First-principles data

r2SCAN+rVV10 predicts that amorphous Si93La7 oxynitride with 63% N (remark: a learned potential made the glass) has a mass density of 3.195 g/cm³, a modulus of elasticity of 170.833 GPa, an average cation CN of 4.216, an average nearest-neighbor bond length of 1.812 Å and an energy of formation ΔE$_{f}$ of -1.743 eV atom⁻¹.

r2SCAN meta-GGA gives K$_{7}$(P$_{6}$O$_{18}$)(NO$_{3}$)·H$_{2}$O in P1 an elastic stiffness constant C$_{24}$ of 1.1 GPa, an elastic stiffness constant C$_{25}$ of -0.7 GPa, an elastic stiffness constant C$_{26}$ of 1.9 GPa, an elastic stiffness constant C$_{34}$ of -0.1 GPa, an elastic stiffness constant C$_{35}$ of 0.3 GPa and an elastic stiffness constant C$_{36}$ of -2.0 GPa.

r2SCAN+rVV10 gives C5H4N4O in C2/c a m*$_{DOS}$ (electrons) of 3.0 m0, an electron effective density of states (Nc) at 300 K of 1.3e+20 cm^-3, an energy difference between the first and second conduction bands of 0.01 eV, a m$_{h}$ of 7.2 m0, a m$_{h}$* (DOS) of 6.7 m0 and an effective density of states in the valence band at 300 K of 4.3e+20 cm^-3.

BEEF-vdW gives ordered Mg$_{0.2}$Cd$_{0.8}$Te in I$\bar{4}$m2 a V/N of 36.8 Å³ per atom.

r2SCAN with spin–orbit coupling gives n-type conduction in HfZr$_{2}$Pt$_{4}$Sb$_{4}$ in I$\bar{4}$2m (remark: The undoped crystal's own electrons and holes change the coefficient by 10 μV/K or more up to 10¹⁸ per cm³ at 900 K, and the second set's often at heavier doping and lower temperature too. Those values hang on the gap, and on giving electrons and holes the same relaxation time. HSE06 gives these bands a gap of 1.15 eV) a (PF/τ)_max (300 K) of 8.4 ×10¹⁰ W/(m K² s), a (PF/τ)_max (600 K) of 28 ×10¹⁰ W/(m K² s) and a (PF/τ)_max (900 K) of 48 ×10¹⁰ W/(m K² s).

r2SCAN meta-GGA gives the (10-11) surface of Ti2AlC in R3m (ending in Ti over C) a vacuum work function of 2.99 eV.

r2SCAN+rVV10 predicts that CaO2 in Pa-3 has an E$_{form}$ of -2.15 eV atom⁻¹. Experimentally, CaO2 (tetragonal, I4/mmm) has a formation enthalpy of -659 kJ/mol.

r2SCANh gives Fe4O5 in Cmcm a magnetic moment per atom of 0.51 Bohr magnetons per atom.